formula & space group & method & states at the Fermi level [per eV per atom] \\
\hline
tetragonal Fe-Ni-Sn compound FeNi$_{9}$Sn$_{2}$ & P4/mmm & DFT (r2SCAN) & 0.43 \\
tetragonal LaCu$_{2}$Ge$_{2}$ (lanthanum copper germanide) & I4/mmm & DFT (r2SCAN) & 0.29 \\
orthorhombic Y$_{2}$InN (yttrium indium nitride) & Cmcm & DFT (r2SCAN) & 0.31 \\
monoclinic Au$_{8}$Al$_{2}$Ge (gold aluminum germanide) & C2/m & DFT (r2SCAN) & 0.25 \\